Calculations on Ca2Pt4InSi3 [P-4m2] with r2SCAN yield a D(EF) of 0.44 per eV per atom.

With r2SCAN, we obtain for monoclinic wolframite-type CuWO4 [P2/c] (+3% biaxial strain in the (010) plane) (remark: not the ground state) a lowest ω_opt(Γ) (< 0 if imaginary) of 75.23 cm-1.

Calculations on the (111) surface of YAg2In [Fm-3m] (ending in Ag over In and, on the other side, ending in Y over Ag) with r2SCAN yield an average surface energy of the two slab faces of 1.16 J/m^2 and a directionally averaged mean tensile surface stress f of 2.0 N/m.

With HSE06, we obtain for the (110) surface of Ag2MgGeTe4 [I-42m] (ending in Te over 2 Ag, from the bulk band edges) a surface ionisation energy of 5.90 eV.

Calculations on Ge on Si's site next to Sn on Si's site in α-quartz SiO2 [P3221] with HSE06 (remark: shallow levels aren't counted) yield a most positive stable net charge of 0 e.

With r2SCAN+rVV10, we obtain for LiBaBiTe [P4/nmm] an E_form of -1.29 eV/atom.

Calculations on Nb5Pt3 [Cmmm] with PET-MAD-S 1.6 (machine-learned potential) (remark: doubtful: it relaxed to a cell whose proportions differ from the given one's by over 8%; without LO-TO splitting) yield a highest phonon wavenumber at q = 0 (without LO–TO splitting) of 248 cm-1.

Calculations on ZrTi2NbGe2 [P4mm] with HSE06 (remark: doubtful: it includes the strain energy of another functional's geometry) yield an E_form of -0.70 eV/atom.

With r2SCAN+rVV10, we obtain for K2NpI4Cl2 [C2/m] a size of the spin moment per neptunium atom with spin-orbit interaction included of 2.78 μ_B.

With r2SCAN+rVV10, we obtain for KTl2NdI6 [R3] an E_form of -1.25 eV/atom.

With r2SCAN+U, we obtain for spinel Mn ferrite an elastic modulus c11 of 230 GPa, an elastic modulus c12 of 143 GPa and an elastic modulus c44 of 84.8 GPa.

Calculations on RuCoAl [Cmcm] (under biaxial strain of +0.8% in the (001) plane) with HSE06 yield a calculated VBM–CBM gap of 0.00 eV.

Calculations on Na2USe3 [C2/m] with r2SCAN+rVV10 yield a size of the spin moment per uranium atom with spin-orbit interaction included of 1.89 μ_B.

Calculations on a neutral Sr interstitial in SrAg3Ga2 [P6/mmm] (calculated in a cell of 36 atoms) with HSE06 yield an electronic DOS in a window of about ±0.4 eV centered on the Fermi energy of 0.370 states/eV per atom.

Calculations on HfTi4Ru5 [P4/mmm] with r2SCAN yield an average Bader volume per Hf atom of 12.4 Å^3, an average Bader volume per Ti atom of 9.2 Å^3 and an average Bader volume per Ru atom of 20.0 Å^3.

With r2SCAN, we obtain for CaRhSi2 [Pnma] an EFG tensor eigenvalue Vzz for Ca of 0.27 ×10²¹ V/m², a calcium electric field gradient (EFG) asymmetry parameter of 0.36, a Ca NQCC (absolute value) of 0.264 MHz, a highest Ca NQR frequency of 0.056 MHz, an EFG tensor eigenvalue Vzz for Rh of -4.66 ×10²¹ V/m² and a rhodium electric field gradient (EFG) asymmetry parameter of 0.67.

With HSE06 with spin–orbit coupling, we obtain for n-type carriers in AgMgAlF6 [P-31c] a Seebeck coefficient (1e+18 cm⁻³ doping, 900 K) of -570 μV/K, a Seebeck coefficient (1e+19 cm⁻³ doping, 900 K) of -373 μV/K and a Seebeck coefficient (1e+20 cm⁻³ doping, 900 K) of -188 μV/K.

With HSE06, we obtain for ScZrN [P-6m2] (+1.5% biaxial strain in the (11-20) plane, other dimensions held) a lowest ω_opt(Γ) (< 0 if imaginary) of 46.41 cm-1.

With r2SCAN with HSE06 band edges, we obtain for a Si-on-Zr antisite in ZrSi2O6 [C2/c] (at the allowed chemical potentials that minimize its formation energy) (remark: further charges may be stable) a defect formation energy of the +1 charge state for EF at the valence band edge of 0.76 eV and a defect formation energy of the 0 charge state for EF at the valence band edge of 2.03 eV.

Calculations on Ba3AcIr2O9 [P6_3/mmc] with r2SCAN yield a size of the spin moment per iridium atom with spin-orbit interaction included of 0.18 μ_B and a total spin magnetic moment with spin-orbit coupling of 0.92 μB per formula unit.

Calculations on Ga2CrSbO8 [Cmmm] with r2SCAN+U yield an elastic modulus c11 of 534 GPa, an elastic modulus c12 of 45.1 GPa, an elastic modulus c13 of 131 GPa, an elastic modulus c22 of 341 GPa, an elastic modulus c23 of 176 GPa and an elastic modulus c33 of 463 GPa.

With r2SCAN+rVV10, we obtain for vanadium disulfide [P6_3mc] a ρ_calc of 3.57 g/cc.

Calculations on W3MoSe2S6 [P3m1] with r2SCAN+rVV10 shifted to the HSE06 gap yield a static index of refraction (electronic only) of 3.42, an ε∞ of 11.7, a n(589 nm) of 4.30, a birefringence Δn at long wavelengths of 0.734, a birefringence at 589 nm of 1.611 and a lowest photon energy with direct absorption coefficient α_dir ≥ 1 μm⁻¹ of 1.97 eV.

Calculations on N on O's site in NaPO3NH3 [P63] (in equilibrium with the phases into which the crystal would decompose) with r2SCAN with HSE06 band edges yield a defect formation energy of the 0 charge state for EF at the valence band edge of 2.96 eV and a defect formation energy of the -1 charge state for EF at the valence band edge of 5.25 eV.